Q: What does r2SCAN give for cubic V7Rh in Im-3m?
A: The unit cell volume (16 atoms) is 210.8 Å³.

Q: What does PET-MAD-S 1.6 (machine-learned potential) give for monoclinic NbMo6 in C2/m?
A: The volume of the conventional unit cell is 224.3 Å³, the number of atoms in the cell is 14 and the volume per atom is 16.02 Å³.

Q: What does r2SCAN give for monoclinic YAu8In2 in C2/m?
A: The unit-cell volume is 419.5 Å³ and the number of atoms in the cell is 22.

Q: What does PBEsol give for MnAu4In3 in I4/mmm?
A: The cell volume V (Z = 2) is 297.0 Å³.

Q: What does PBEsol give for La3In2Ga in P-3m1?
A: The unit cell volume (Z = 1) is 169.5 Å³ and the volume per atom is 28.26 Å³.

Task: estimate the PBEsol result for orthorhombic NaPF4 in Cmcm.
Answer: cell volume 371.9 Å³ and number of atoms in the cell 24

Q: What does PBEsol give for rhombohedral Ga4NAs2Bi in R3m?
A: The volume of the conventional unit cell (hexagonal axes, Z = 3) is 521.3 Å³.

Task: estimate the r2SCAN result for rhombohedral LiV5O8 in R-3m.
Answer: volume of the conventional unit cell (hexagonal axes) 433.9 Å³ and number of formula units Z 3

Q: What does MACE-MPA-0 (machine-learned potential) give for trigonal Y2ZrN3 in P-3m1?
A: The conventional cell volume (Z = 1) is 83.05 Å³ and the volume per atom is 13.84 Å³.

Task: estimate the PBEsol result for byströmite (MgSb2O6).
Answer: unit cell volume (18 atoms) 203.9 Å³

Q: What does PBEsol give for Al6AsSb5 in Pmm2?
A: The unit cell volume (12 atoms) is 338.3 Å³ and the volume per atom is 28.19 Å³.

Task: estimate the r²SCAN+rVV10 result for orthorhombic HgICl in Pmc2_1.
Answer: unit-cell volume (6 atoms) 197.6 Å³ and volume per atom 32.93 Å³

Q: What does r2SCAN give for trigonal ordered Hg0.25Zn0.75S0.25Te0.75 in P3m1?
A: The volume of the conventional unit cell (8 atoms) is 222.9 Å³.

Q: What does r2SCAN give for Ca2GaIO6 in R3?
A: The unit cell volume (hexagonal axes, 30 atoms) is 444.6 Å³.

Task: estimate the PBE result for rutile WO2 in P42/mnm.
Answer: unit cell volume (Z = 2) 67.47 Å³ and volume per atom 11.24 Å³

Task: estimate the r2SCAN result for Sc4ZrCu in P4/mmm.
Answer: cell volume (Z = 1) 132.8 Å³

Q: What does r2SCAN give for hexagonal Cd2MgS3 in P6_3mc?
A: The unit cell volume (12 atoms) is 293.9 Å³.

Task: estimate the r²SCAN+D4 result for orthorhombic LaNiC2 in Amm2.
Answer: volume of the unit cell (8 atoms) 110.3 Å³

Q: What does r2SCAN give for NiAs-type TiSe in P63/mmc?
A: The volume of the unit cell (Z = 2) is 68.60 Å³.

Task: estimate the vdW-DF-cx result for KV4O10 in Cmcm.
Answer: cell volume 787.8 Å³ and number of atoms in the cell 60

Task: estimate the optB88-vdW result for hexagonal CsIrTe2 in P6_3/mmc.
Answer: volume of the conventional unit cell 254.9 Å³, number of formula units Z 2 and volume per atom 31.87 Å³

Task: estimate the r²SCAN+D4 result for SbBr4Cl in C2/m.
Answer: cell volume 890.4 Å³ and number of formula units Z 4

Q: What does SCAN+rVV10 give for InGa5P6 in P31m?
A: The unit-cell volume is 250.7 Å³ and the number of atoms in the cell is 12.

Task: estimate the MACE-MPA-0 (machine-learned potential) result for cubic SrBaNb2O6 in Fm-3m.
Answer: conventional cell volume 557.4 Å³, number of formula units Z 4 and volume per atom 13.94 Å³